Simulation summary

Q: What does HSE06 give for SrBe$_{2}$P$_{2}$ (P$\bar{3}$m1)?
A: The enthalpy of formation is -0.8 eV per atom.

Q: What does HSE06 give for chalcopyrite CuAlSe2 (I-42d)?
A: The enthalpy of formation is -0.8 eV per atom.